| formula | space group | method | remark | result | experiment |
|---|---|---|---|---|---|
| Bi3O4F | C2/m | r2SCAN+rVV10 | - | energy above the convex hull 109 meV/atom; energy of cohesion 3.98 eV per atom; mass density 9.03 g/cm^3; ΔEf with SOC -1.327 eV per atom | - |
| SrMg2Br6 | P-31m | r2SCAN+rVV10 | - | energy above the convex hull 33 meV/atom; energy of cohesion 3.52 eV per atom; mass density 3.83 g/cm^3 | - |
| RbLiCrCl6 | C2 | r2SCAN+U+rVV10 | - | energy above the convex hull 127 meV/atom; mass density 2.43 g/cm^3 | - |
| C4H6ClN3O5 | Pca21 | r2SCAN+rVV10 | - | energy above the convex hull 527 meV/atom; energy of cohesion 4.26 eV per atom; mass density 1.91 g/cm^3 | - |
| Pr5Si3N9 | Cmce | r2SCAN | 4f levels left out | energy above the convex hull 0.0 meV/atom; mass density 6.34 g/cm^3 | - |
| ordered PbTe0.5S0.5 | R-3m | r2SCAN+rVV10 | - | energy above the convex hull 23 meV/atom; energy of cohesion 3.50 eV per atom; mass density 7.95 g/cm^3; ΔEf with SOC -0.452 eV per atom | - |
| TlSrLaCl6 | P-31c | r2SCAN+rVV10 | - | energy above the convex hull 111 meV/atom; energy of cohesion 4.25 eV per atom; mass density 3.49 g/cm^3; ΔEf with SOC -2.403 eV per atom | - |
| CaF2 | Pnma | r2SCAN | - | energy above the convex hull 35 meV/atom; energy of cohesion 5.49 eV per atom; mass density 3.52 g/cm^3 | CaF2 (Fm-3m): cohesive energy 1548 kJ/mol, or 5.348 eV per atom (enthalpy of atomization); CaF2 (fluorite, Fm-3m): density 3.2 g/cm³ (colorless) |
| K6IBr3Cl2 | C2/m | r2SCAN+rVV10 | - | energy above the convex hull 14 meV/atom; energy of cohesion 3.19 eV per atom; mass density 2.68 g/cm^3; ΔEf with SOC -2.017 eV per atom | - |
| CsRbTcF6 | P-31c | r2SCAN | - | energy above the convex hull 53 meV/atom; energy of cohesion 4.27 eV per atom; mass density 3.60 g/cm^3 | - |
| tetragonal TiSnO3 | - | r2SCAN | - | energy above the convex hull 94 meV/atom; energy of cohesion 5.76 eV per atom; mass density 5.37 g/cm^3; ΔEf with SOC -2.456 eV per atom | - |
| Na4BiSb3Te8 | R-3m | r2SCAN+rVV10 | - | energy above the convex hull 1 meV/atom; energy of cohesion 2.78 eV per atom; mass density 5.58 g/cm^3; ΔEf with SOC -0.536 eV per atom | - |
| Li3Pb2Br7 | Cmc2_1 | r2SCAN+rVV10 | - | energy above the convex hull 54 meV/atom; energy of cohesion 3.13 eV per atom; mass density 4.85 g/cm^3; ΔEf with SOC -1.293 eV per atom | - |
| Rb2LiGdF6 | Fm-3m | r2SCAN | - | energy above the convex hull 47 meV/atom; energy of cohesion 4.78 eV per atom; mass density 4.70 g/cm^3 | - |
| Ag2HfS3 | Cmce | r2SCAN | - | energy above the convex hull 7 meV/atom; energy of cohesion 4.45 eV per atom; mass density 6.68 g/cm^3; ΔEf with SOC -0.954 eV per atom | - |
| C2H2CdIN3S | Pbcn | r2SCAN+rVV10 | - | energy above the convex hull 180 meV/atom; energy of cohesion 4.19 eV per atom; mass density 3.46 g/cm^3; ΔEf with SOC -0.150 eV per atom | - |